Computed values

ZnIn3AsSe4 (P1) by r2SCAN with spin–orbit coupling → S (undoped, τ ∝ 1/DOS, 600 K) -992 μV K⁻¹, S (undoped, τ ∝ 1/DOS, 900 K) -657 μV K⁻¹